DFT results

* Al8Ru (I4/mmm): r²SCAN formation energy per atom -0.17 eV atom⁻¹
* Ta7C (C2/m): r²SCAN formation energy per atom -0.22 eV atom⁻¹
* AlCdZnRh4Ti (P4/mmm), (3+3) SL: r²SCAN formation energy per atom -0.72 eV atom⁻¹
* Cu2ZrCa (P4/mmm): MS0 formation energy per atom -0.09 eV atom⁻¹
* Zn3AgCu (Pnma): r²SCAN formation energy per atom -0.04 eV atom⁻¹
* HfAg2Rb2S4 (C222): r²SCAN+rVV10 formation energy per atom -1.19 eV atom⁻¹
* Zr2At3Br3 (P-62m): r²SCAN+rVV10 formation energy per atom -1.20 eV atom⁻¹
* Ni5SiP (P4/mmm): MACE-MPA-0 (machine-learned potential) formation energy per atom -0.48 eV atom⁻¹
* Au2CuO4 (I41/a): r²SCAN+U formation energy per atom -0.34 eV atom⁻¹
* BiBa6Sb2P (P21/c): r²SCAN+rVV10 formation energy per atom -1.20 eV atom⁻¹
* ZnGeC (P-1): r²SCAN formation energy per atom 0.07 eV atom⁻¹
* Zn6Cu2Pt (P-3m1): r²SCAN formation energy per atom -0.19 eV atom⁻¹